Sr2InGa2 (space group #127) was studied in r2SCAN meta-GGA, where its average volume of strontium atoms by Bader partitioning equals 21.4 Å^3, its average volume of indium atoms by Bader partitioning equals 37.6 Å^3 and its average volume of gallium atoms by Bader partitioning equals 30.5 Å^3. Within r2SCAN+U, AlCrW2O8 (space group P2/c) (at 300 K) is found to have a median mean free path of heat-carrying phonons of 61 nm, a median group speed of heat-conducting phonon modes of 3.2 km/s and a median relaxation time τ of the heat carriers of 17 ps. Within r2SCAN meta-GGA, a pentavanadium trisilicide contact to SiGe(110) is found to have an interfacial energy γ of 1.64 J/m². Ca3Al2As4 (space group C2/c) was studied in r2SCAN + SOC, where its undoped Seebeck coefficient α at 900 K (scattering rate ∝ DOS) equals 706 μV K⁻¹. Rh migration by the vacancy mechanism in MgMn3Rh4 (space group Pmmm) (path: the easiest) was studied in r2SCAN on a learned potential's paths, where its migration energy barrier equals 2.43 eV. Ca2PdGa3 (space group Cm) was studied in r2SCAN meta-GGA, where its Pd–Ga nearest-neighbor distance equals 2.56 angstrom, its shortest Ga–Ga distance equals 2.60 angstrom, its Ca–Ga nearest-neighbor distance equals 3.04 angstrom and its Ca–Pd nearest-neighbor distance equals 3.07 angstrom. Within r2SCAN meta-GGA, MgZnRhO4(011) surface (space group #74) (terminated by half a layer of Rh over Zn) is found to have a change in distance of the outermost Rh atoms from the slab midplane on relaxation of -0.07 angstrom. Within r2SCAN meta-GGA, Sc5AsSe4 (space group #71) is found to have a shear modulus μ of 49 GPa and a Young's modulus of 124 GPa.